With r2SCAN, we obtain for HfFeAl (Imma) a conventional cell volume of 187.8 Å³, a number of atoms in the cell of 12 and a volume per atom of 15.65 Å³.
Calculations on MoCu3 (Fm-3m) with PBEsol yield a unit cell volume of 200.1 Å³ and a number of formula units Z of 4.
Calculations on cubic Ta4Ag3O12 (Im-3, No. 204) with r2SCAN yield a unit-cell volume of 471.2 Å³, a number of atoms in the cell of 38 and a volume per atom of 12.40 Å³.
With MACE-MPA-0 (machine-learned potential), we obtain for tetragonal InLuO3 (I4/mcm, No. 140) a unit cell volume (20 atoms) of 265.9 Å³.
Calculations on tetragonal sodium sulfhydrate (I4mm, No. 107) with PET-MAD-S 1.6 (machine-learned potential) yield a volume of the conventional unit cell of 111.6 Å³ and a number of formula units Z of 2.
Calculations on monoclinic AlCuAg2 (C2/m, No. 12) with MACE-MPA-0 (machine-learned potential) yield a volume of the unit cell (Z = 2) of 124.6 Å³.
With PBEsol, we obtain for rhombohedral VLiTe2 (R-3m, No. 166) a unit cell volume (hexagonal axes, Z = 3) of 270.7 Å³ and a volume per atom of 22.56 Å³.
Calculations on Co2Sn3 (P63/mmc) with PBEsol yield a volume of the unit cell (10 atoms) of 180.2 Å³.